GGA-PBEsol gives tetragonal MnZn2 (space group I4_1/amd) a current-weighted electron mean free path at 300 K of 8.2 nm and an absolute value of the transport spin polarization of 0.0 %.
GGA-PBEsol predicts that tetragonal Ga2Mn (space group P4/mmm) has a current-weighted electron mean free path at 300 K of 5.4 nm and an absolute value of the transport spin polarization of 0.0 %.
GGA-PBEsol gives tetragonal Ni3Pt (space group I4/mmm) a current-weighted electron mean free path at 300 K of 39 nm and a current spin polarization (majority spin positive) of 69 %.
GGA-PBEsol predicts that Fe15Co (space group Pm-3m) has a current-weighted electron mean free path at 300 K of 9.0 nm and a current spin polarization (majority spin positive) of 10 %.
GGA-PBEsol predicts that tetragonal Al2EuGa2 (space group I4/mmm) has a current-weighted electron mean free path at 300 K of 11 nm.